DFT results

Cr-Co-Zn compound Cr3Co4Zn (R-3m, no. 166) / r2SCAN / cell volume (hexagonal axes, Z = 3) 270.6 Å³
mullite-type Bi2Fe2Al2O9 / r²SCAN+U / cell volume 389.7 Å³ / number of formula units Z 2